According to r²SCAN+rVV10 and r²SCAN, 2H ε-GaSe has an effective LO phonon energy ħω_LO of 30 meV.
At the DFT-r2SCAN level, CsKRuO4 [P21/m] shows a minimum ruthenium–oxygen bond distance d_min of 1.76 Å, a minimum potassium–oxygen bond distance d_min of 2.70 Å and a minimum cesium–oxygen bond distance d_min of 3.17 Å.
According to DFT-r2SCAN, V2CrRh5 [Pbam] has a largest magnetic moment from the spin density integrated over an atomic sphere of 2.75 μ_B and a min E(other magnetic orders) − min E(altermagnetic orders) of -54 meV per magnetic atom.
According to DFT-r2SCAN, a (20-21)-oriented surface of hexagonal Ti2Cu3Al [P63/mmc] has a specific surface energy of 2.03 J/m^2.
According to DFT-r2SCAN, TaSb2 [C2/m] has a ⟨q_Bader⟩(Ta) of 0.99 e and a ⟨q_Bader⟩(Sb) of -0.49 e.
At the DFT-r2SCAN level, Mg2IrAg [P4/mmm] shows an unscreened Drude plasma frequency ħω_p of 6.03 eV, a minimum unscreened plasma energy over polarizations of 5.68 eV, a lowest plasmon excitation energy of 14.00 eV, a plasmonic figure of merit −ε′/ε″ at 633 nm of 0.56, a solar absorptance of an opaque sample of 33 % and a light transmittance τ_v of a 10 nm layer of 31 %.
According to SCAN, cubic Mn4RhPt [F-43m] (remark: not the ground state) has a magnetization M of 1.03 μB/atom.
At the r²SCAN+U level, the (001) surface of YCrO3 [Pnma] (ending in 2 O over O, from the bulk band edges) shows a CBM depth below vacuum of 2.25 eV.
According to DFT-PBEsol, the point defect P_C (next to 6 Zr) in trigonal YZr3C2S2 [P3m1] (1 in every 8 substituted) has an energy of substitution of -0.34 eV.
At the DFT-r2SCAN level, a (1 1 0)-oriented surface of cubic DyCu4Ag [F-43m] (top layer a half-occupied layer of Cu, then DyCu2Ag) shows a specific surface energy of 1.65 J/m^2.
According to DFT-r2SCAN, BaMgAgSn2 [I-4m2] has a color coordinate L* of 74, an a* value of -1, a b* (CIELAB color) of 1 and a chroma (C*_ab) of 1.
According to DFT (LDA), InBN2 [P-4m2] has a reciprocal of the direction-averaged inverse hole effective mass of 0.311 m0.
At the DFT-r2SCAN level, RbIrO4 [C2/c] shows an E_form of -0.98 eV/atom.
According to r²SCAN+rVV10 shifted to the HSE06 gap, Bi2HgO4 [C2/m] has a n_∞ of 2.39, an optical permittivity ε_opt of 5.72, a real refractive index (589 nm) of 2.51, a long-wavelength birefringence of 0.122, a refractive-index anisotropy at 589 nm of 0.161 and an Abbe no. of 15.
According to r²SCAN+rVV10 with HSE06 band edges, the hexagonal AlB2(0001)/hexagonal AlN(10-10) contact (remark: this method failed a lab check: a barrier's change between two metals on one substrate) has a Schottky barrier height for electrons of 2.40 eV and a Schottky barrier height for holes of 3.24 eV.
At the DFT-r2SCAN level, amorphous 73.5SnO2·8.1In2O3·13GeO2·5.4SiO2 (remark: a learned potential made the glass) shows a zero-frequency dielectric constant of 14.076.